Calculated properties

| Crystal | Space group | System | Method | Remark | Result | measured |
|---|---|---|---|---|---|---|
| tetragonal La2Rh3PdAs4 | #115 | - | r2SCAN meta-GGA | - | Bader volume averaged over La sites 20.9 Å³; Bader volume averaged over Rh sites 18.4 Å³; Bader volume averaged over Pd sites 18.4 Å³; Bader volume averaged over As sites 18.3 Å³ | - |
| anorthite (CaAl2Si2O8) | #2 | point defect V_O, atomic position 2i: 0.01, 0.07, 0.33 | r2SCAN with HSE06 band edges | further charges may be stable | transition level (0/2+) above Ev 2.86 eV; transition level (0/2+) below Ec 3.86 eV | - |
| tetragonal RuGa3 | #136 | point defect Sn_Ga, Wyckoff 8j, (x, y, z) = (0.35, 0.35, 0.27), defect E_f minimized over growth conditions | r2SCAN with HSE06 band edges | - | defect formation energy E^f for a mid-gap Fermi level 0.32 eV | - |
| monoclinic ScIrGa2 | #11 | - | r2SCAN meta-GGA | - | ρλ product along the least favorable axis 13.4 ×10⁻¹⁶ Ω m² | - |
| rhombohedral Ca4N2HI | #166 | - | DFT (PBEsol) | - | static dielectric constant ε0 16.2 | - |
| topaz-type Al₂GeO₄F₂ | - | Sm on the Al site, under the most favorable growth conditions for the defect | r2SCAN with HSE06 band edges | - | defect formation energy E^f for a mid-gap Fermi level 3.26 eV | - |
| pentatitanium trisilicide (0001) contact on gallium phosphide (111)B | - | - | r2SCAN+rVV10 with HSE06 band edges | this method failed a lab check: a barrier's change between two metals on one substrate | Schottky barrier to the conduction band 1.26 eV; Schottky barrier to the valence band 0.95 eV | - |
| cubic ordered In0.75Al0.25P | #215 | (210) facet, P-terminated, with 2 In beneath, from the bulk band edges | HSE06 hybrid DFT | - | surface electron affinity χ 3.17 eV | - |
| Mg3N2 | R-3c | +1% uniaxial strain along [0001] | DFT (PBEsol) | without LO-TO splitting | highest Γ-point phonon frequency 550 1/cm | - |
| monoclinic SnO2 | #12 | - | r2SCAN meta-GGA | - | incompressibility 170 GPa | SnO2 (cassiterite (rutile structure), P42/mnm): bulk modulus = 212.3 GPa (298 K, adiabatic) |
| tetragonal ZrTaVO6 | #102 | evaluated at temperature T = 300 K | r2SCAN+U | - | lattice thermal conductivity (κl) along [100] 7.7 W m-1 K-1; κL along b 7.7 W m-1 K-1; lattice thermal conductivity along the c axis 6.4 W m-1 K-1 | - |
| ruthenium diantimonide (010) on top of cadmium chloride (0001) | - | - | r2SCAN+rVV10 | - | work of separation 0.213 J m-2; minimum interfacial distance 3.74 Å; interface dipole Δ 0.120 eV | - |
| orthorhombic YNiAl4 | #63 | - | r2SCAN meta-GGA | - | ħω_p 4.4 eV; rms Fermi velocity √⟨v_F²⟩ 0.60 ×10⁶ m/s; logarithmic moment ωln of the Eliashberg function 22 meV; α²F(ω)/ω-weighted RMS phonon energy 26 meV; λ⟨ω²⟩ 220 meV²; phonon energy ħω where cumulative λ(ω) reaches λ/2 23 meV | - |
| CoAl(110) on Sr-ended SrHfO3(010) (orthorhombic perovskite structure) | - | - | r2SCAN+rVV10 | this method failed a lab check: a work of adhesion's change between two substrates | work of separation 0.98 J m-2; W_adh (upper limit 2 × metal surface energy) 0.98 J m-2; wetting angle θ 129 deg | - |
| monoclinic PdP4 | #14 | - | r2SCAN meta-GGA | - | lightness in the CIE L*a*b* color space 66; color coordinate a* -1; b* -6; chroma in the CIE L*a*b* colour space 6 | - |
| monoclinic PdAg5Au2 | #8 | - | r2SCAN meta-GGA | - | incompressibility 123 GPa | - |